Calculated properties

* CrNi₉Ge₂ [P4/mmm, no. 123]: r2SCAN nearest neighbours (Cr–Ni) 2.48 Å, nearest neighbours (Ni–Ni) 2.48 Å, nearest neighbours (Ni–Ge) 2.50 Å
* Ge₂AsS₂ [C2/m, no. 12]: HSE06+SOC undoped Seebeck coefficient with scattering by density of states (300 K) 2 μV/K, undoped Seebeck coefficient with scattering by density of states (600 K) 4 μV/K, undoped Seebeck coefficient with scattering by density of states (900 K) 5 μV/K
* SrZrTeO6 [P-31c]: r2SCAN energy above hull 21 meV/atom, cohesive energy 5.51 eV/atom, density 5.00 g/cm³, formation energy with spin-orbit coupling -2.526 eV/atom
* MgMn(CN₂)₂ [R3̄m, no. 166], temperature: 300: r2SCAN (remark: without scattering by spins) lattice thermal conductivity in its best direction at 300 K by the Boltzmann equation in r2SCAN 11.49 W/(m K), mean lattice thermal conductivity with one isotope of each element at 300 K by the Boltzmann equation in r2SCAN 10.97 W/(m K), lattice thermal conductivity along a at 300 K by the Boltzmann equation in r2SCAN 10.59 W/(m K), lattice thermal conductivity along b at 300 K by the Boltzmann equation in r2SCAN 10.59 W/(m K), lattice thermal conductivity along c at 300 K by the Boltzmann equation in r2SCAN 11.49 W/(m K)